We ran DFT (r2SCAN) on LiSr2BiSe [P4/nmm, no. 129] and found that its total spin moment is 0.00 μB per formula unit. When Mn3GaP [Pm-3m, no. 221] is calculated with DFT (PBEsol) (remark: not the ground state), the net moment per formula unit is 9.66 μB. When Sr2Ni2GeP [Cmc21] is calculated with DFT (r2SCAN) (remark: the magnetic order is undecided), the net moment is 0.00 μB/formula unit. We ran r2SCAN+rVV10 on CdGa6As4Se4 [P-42m] and found that its magnetic moment per formula unit is 0.00 μB.